formula & space group & method & result \\
\hline
Hg$_{2}$O$_{4}$Te & P2/c & rev-vdW-DF2 & unit cell volume (Z = 2) 268.3 Å³ \\
D022 Al$_{3}$Ta & I4/mmm & MACE-MPA-0 (machine-learned potential) & unit cell volume 122.3 Å³; number of formula units Z 2; volume per atom 15.28 Å³ \\
Li2CaGeO4 & I-42m & PBEsol+D3 & unit cell volume (Z = 2) 171.7 Å³ \\
Al$_{4}$PtRh$_{3}$ & P4/mmm & WC & unit cell volume 108.9 Å³; number of atoms in the cell 8 \\
Ge4Te3Se & R3m & r²SCAN+rVV10 & unit cell volume (hexagonal axes) 634.8 Å³; number of atoms in the cell 24 \\
AgAlIrNb & F$\bar{4}$3m & PET-OMat-S (machine-learned potential) & unit cell volume 260.0 Å³; number of formula units Z 4; volume per atom 16.25 Å³ \\
F$_{8}$Na$_{6}$Sr & R$\bar{3}$ & PBEsol & unit cell volume (hexagonal axes, 45 atoms) 629.4 Å³ \\
C4H6O3N2 & P212121 & r²SCAN+D4 & unit cell volume 541.2 Å³; number of atoms in the cell 60; volume per atom 9.020 Å³ \\
LaO$_{6}$PdSb & P$\bar{3}$1c & r²SCAN & unit cell volume 248.2 Å³; number of formula units Z 2; volume per atom 13.79 Å³ \\
B$_{12}$Ga$_{3}$IK$_{3}$S$_{12}$Sm & P6$_{3}$22 & r²SCAN+rVV10 & unit cell volume 1322 Å³; number of atoms in the cell 64 \\
CaZnSnSe4 & Aem2 & PET-MAD-S 1.6 (machine-learned potential) & unit cell volume (Z = 4) 793.2 Å³ \\
CoO$_{4}$V & P2/c & r²SCAN & unit cell volume 107.9 Å³; number of atoms in the cell 12; volume per atom 8.992 Å³ \\
Ca2MgCdZr2Ti2O12 & P42 & r²SCAN & unit cell volume 466.4 Å³; number of atoms in the cell 40 \\
C$_{2}$SiW & P3m1 & PET-OMat-S (machine-learned potential) & unit cell volume (Z = 2) 93.35 Å³ \\
Cd$_{2}$SSe & P$\bar{4}$m2 & LDA & unit cell volume (4 atoms) 103.7 Å³ \\
La$_{2}$S$_{6}$TiW & P2$_{1}$ & r²SCAN+rVV10 & unit cell volume 396.8 Å³; number of formula units Z 2 \\
Al$_{4}$AuCu & Cmme & r²SCAN & unit cell volume (24 atoms) 382.8 Å³; volume per atom 15.95 Å³ \\
Mo$_{2}$N$_{5}$Si$_{2}$V & R3m & PET-OMat-S (machine-learned potential) & unit cell volume (hexagonal axes) 270.7 Å³; number of atoms in the cell 30 \\
hexagonal diamond Si & P6$_{3}$/mmc & Tersoff (force field) & unit cell volume 80.14 Å³; number of atoms in the cell 4; volume per atom 20.04 Å³ \\
BaGa$_{2}$GeSe$_{6}$ & P1 & HSEsol & unit cell volume (Z = 1) 262.3 Å³; volume per atom 26.23 Å³ \\
Ba$_{2}$PbSiZn$_{2}$ & Amm2 & SG4 & unit cell volume (12 atoms) 347.0 Å³; volume per atom 28.92 Å³ \\
BiZnCsBr$_{6}$ & P$\bar{3}$1c & PBEsol & unit cell volume (18 atoms) 696.2 Å³ \\
Sc3SiVO9 & P63 & PBE+U & unit cell volume 313.3 Å³; number of atoms in the cell 28; volume per atom 11.19 Å³ \\
PtSnU & P$\bar{6}$2m & MACE-MPA-0 (machine-learned potential) & unit cell volume 198.7 Å³; number of formula units Z 3 \\